Simulation summary

r²SCAN+rVV10 with HSE06 band edges predicts that P63/mmc NbSe2(0001) on C2/c Y2SiO5(10-1) (remark: this method failed a lab check: a barrier's change between two metals on one substrate) has an electron barrier of 4.74 eV and a hole barrier of 1.82 eV.
r²SCAN+rVV10 with HSE06 band edges gives a niobium phosphide (001) contact on zirconium silicate (110), fit 2 (remark: this method failed a lab check: a barrier's change between two metals on one substrate) an electron barrier of 1.71 eV and a hole barrier of 4.78 eV.
r²SCAN+rVV10 with HSE06 band edges gives a PdCoO₂ (01-12) contact on silicon carbide (110) [F-43m] (remark: this method failed a lab check: a barrier's change between two metals on one substrate) an electron barrier of 0.66 eV and a hole barrier of 1.57 eV.
r²SCAN+rVV10 with HSE06 band edges gives P42/mnm CoGa3(001) on I-42d CuAlTe2(001) (remark: this method failed a lab check: a barrier's change between two metals on one substrate) an electron barrier of 1.75 eV and a hole barrier of 0.37 eV.
r²SCAN+rVV10 with HSE06 band edges gives a Ta₄AlC₃ (0001) contact on Ba₃P₂O₈ (0001) (remark: this method failed a lab check: a barrier's change between two metals on one substrate) an electron barrier of 4.74 eV and a hole barrier of 2.32 eV.
r²SCAN+rVV10 with HSE06 band edges gives Pnma ZrPtGe(100) on P-4m2 AlInP2(001) [zincblende (100)] (remark: this method failed a lab check: a barrier's change between two metals on one substrate) an electron barrier of 1.03 eV and a hole barrier of 1.15 eV.
r²SCAN+rVV10 with HSE06 band edges predicts that a Nb₃S₄ (11-20) contact on tantalum pentoxide (110) (remark: this method failed a lab check: a barrier's change between two metals on one substrate) has an electron barrier of 1.11 eV and a hole barrier of 3.58 eV.
r²SCAN+rVV10 with HSE06 band edges predicts that a titanium nitride (100) contact on iron trigallide (001) (remark: this method failed a lab check: a barrier's change between two metals on one substrate) has an electron barrier of 0.302 eV and a hole barrier of 0.619 eV.